We ran r2SCAN meta-GGA on MgCdSe2 [P-4m2] and found that its minimum optical phonon frequency ω$_{min}$ at the Γ point (imaginary modes negative) is 40.54 1/cm, its average ε$_{∞}$ is 5.203 and its n$_{avg}$ (long-wavelength limit, mean over directions) is 2.281.

When trigonal Mo$_{2}$W$_{3}$Nb$_{4}$ [P$\bar{3}$m1] is calculated with DFT (PBEsol), the minimum optical phonon frequency ω$_{min}$ at the Γ point (imaginary modes negative) is 109.2 1/cm, the phonon-induced electrical resistivity parallel to the basal plane at 300 K is 4.364 μΩ-cm, the phonon-limited resistivity along the c axis at 300 K is 5.335 μΩ-cm, the λ$_{e}$-ph is 0.226 and the mean free path of electrons at 300 K is 18.44 nm.

We ran HSEsol on hexagonal Co$_{2}$Y$_{2}$Te [P$\bar{6}$m2] (remark: doubtful) and found that its minimum optical phonon frequency ω$_{min}$ at the Γ point (imaginary modes negative) is -43.56 1/cm.

We ran MACE-MPA-0 (machine-learned potential) on hexagonal LiScO$_{2}$ [P6$_{3}$/mmc] and found that its minimum optical phonon frequency ω$_{min}$ at the Γ point (imaginary modes negative) is -72.85 1/cm.